DFT results

RbAg7Br12 (Im-3, #204) / r²SCAN+rVV10 / mean Bader effective charge QB of Rb: 0.86 e / mean Bader effective charge QB of Ag: 0.62 e / mean Bader effective charge QB of Br: -0.43 e
Ca(NH2)2 (P21/c, #14) / r2SCAN meta-GGA / mean Bader effective charge QB of Ca: 1.57 e / mean Bader effective charge QB of N: -1.39 e / mean Bader effective charge QB of H: 0.30 e
C6H4B2Cl6N2Se (C2/c) / r²SCAN+rVV10 / mean Bader effective charge QB of C: 0.18 e / mean Bader effective charge QB of H: 0.12 e / mean Bader effective charge QB of B: 2.12 e / mean Bader effective charge QB of N: -1.45 e / mean Bader effective charge QB of Se: 1.24 e / mean Bader effective charge QB of Cl: -0.69 e
Pt7BiSb2 (I4/mmm, #139) / r2SCAN meta-GGA / mean Bader effective charge QB of Pt: -0.44 e / mean Bader effective charge QB of Bi: 1.00 e / mean Bader effective charge QB of Sb: 1.04 e
Ba2Pt3CuSi4 (P-4m2, #115) / r2SCAN meta-GGA / mean Bader effective charge QB of Ba: 1.26 e / mean Bader effective charge QB of Pt: -1.43 e / mean Bader effective charge QB of Cu: -0.10 e / mean Bader effective charge QB of Si: 0.47 e
Bi2V3(PO4)6 (P1) / r²SCAN+U / mean Bader effective charge QB of Bi: 2.12 e / mean Bader effective charge QB of V: 2.32 e / mean Bader effective charge QB of P: 3.89 e / mean Bader effective charge QB of O: -1.44 e
C2H3N5O2 (P212121, #19) / r²SCAN+rVV10 / mean Bader effective charge QB of C: 1.06 e / mean Bader effective charge QB of H: 0.36 e / mean Bader effective charge QB of O: -0.56 e / mean Bader effective charge QB of N: -0.42 e
ScMgPtCu (F-43m, #216) / r2SCAN meta-GGA / mean Bader effective charge QB of Sc: 1.62 e / mean Bader effective charge QB of Mg: 1.58 e / mean Bader effective charge QB of Pt: -2.34 e / mean Bader effective charge QB of Cu: -0.86 e
Sr2RhCu2 (Immm, #71) / r2SCAN meta-GGA / mean Bader effective charge QB of Sr: 1.25 e / mean Bader effective charge QB of Rh: -1.33 e / mean Bader effective charge QB of Cu: -0.59 e
Ta2MnB2 (Immm, #71) / r2SCAN meta-GGA / mean Bader effective charge QB of Ta: 1.21 e / mean Bader effective charge QB of Mn: 0.03 e / mean Bader effective charge QB of B: -1.22 e
CsYCdCl6 (P312) / r²SCAN+rVV10 / mean Bader effective charge QB of Cs: 0.90 e / mean Bader effective charge QB of Y: 2.19 e / mean Bader effective charge QB of Cd: 1.24 e / mean Bader effective charge QB of Cl: -0.72 e
CaLaZn4 (Imm2, #44) / r2SCAN meta-GGA / mean Bader effective charge QB of Ca: 1.36 e / mean Bader effective charge QB of La: 1.32 e / mean Bader effective charge QB of Zn: -0.67 e
WNiRhPt (I-4m2, #119) / r2SCAN meta-GGA / mean Bader effective charge QB of W: 1.18 e / mean Bader effective charge QB of Ni: 0.01 e / mean Bader effective charge QB of Rh: -0.36 e / mean Bader effective charge QB of Pt: -0.82 e
RbBi2CuBr8 (P-1, #2) / r²SCAN+rVV10 / mean Bader effective charge QB of Rb: 0.84 e / mean Bader effective charge QB of Bi: 1.51 e / mean Bader effective charge QB of Cu: 0.49 e / mean Bader effective charge QB of Br: -0.54 e
Sr2BiOsO6 (C2/m, #12) / r2SCAN meta-GGA / mean Bader effective charge QB of Sr: 1.63 e / mean Bader effective charge QB of Bi: 1.95 e / mean Bader effective charge QB of Os: 2.32 e / mean Bader effective charge QB of O: -1.25 e
Y8GeSe3S3 (R-3m) / r2SCAN meta-GGA / mean Bader effective charge QB of Y: 1.55 e / mean Bader effective charge QB of Ge: -2.13 e / mean Bader effective charge QB of Se: -1.63 e / mean Bader effective charge QB of S: -1.80 e
Sc7SiS5 (Cmcm) / r2SCAN meta-GGA / mean Bader effective charge QB of Sc: 1.51 e / mean Bader effective charge QB of Si: -2.36 e / mean Bader effective charge QB of S: -1.64 e
PaOBrCl (R3m, #160) / r²SCAN+rVV10 / mean Bader effective charge QB of Pa: 2.55 e / mean Bader effective charge QB of O: -1.26 e / mean Bader effective charge QB of Br: -0.61 e / mean Bader effective charge QB of Cl: -0.68 e
Sc2Po3 (C2/m, #12) / r²SCAN+rVV10 / mean Bader effective charge QB of Sc: 1.62 e / mean Bader effective charge QB of Po: -1.08 e
Ba3Pd2P2 (Immm, #71) / r²SCAN+rVV10 / mean Bader effective charge QB of Ba: 1.24 e / mean Bader effective charge QB of Pd: -0.60 e / mean Bader effective charge QB of P: -1.27 e
Mg3Rh3Si8 (F-43m, #216) / r2SCAN meta-GGA / mean Bader effective charge QB of Mg: 1.55 e / mean Bader effective charge QB of Rh: -1.63 e / mean Bader effective charge QB of Si: 0.06 e
PaU4O10 (I4/m, #87) / r²SCAN+U / mean Bader effective charge QB of Pa: 2.93 e / mean Bader effective charge QB of U: 2.56 e / mean Bader effective charge QB of O: -1.32 e
Ce3Ni2Sn7 (Cmmm) / r2SCAN meta-GGA / mean Bader effective charge QB of Ce: 1.38 e / mean Bader effective charge QB of Ni: -0.58 e / mean Bader effective charge QB of Sn: -0.42 e
C8H6F3NO (P-1, #2) / r²SCAN+rVV10 / mean Bader effective charge QB of C: 0.41 e / mean Bader effective charge QB of H: 0.22 e / mean Bader effective charge QB of O: -1.26 e / mean Bader effective charge QB of N: -1.34 e / mean Bader effective charge QB of F: -0.68 e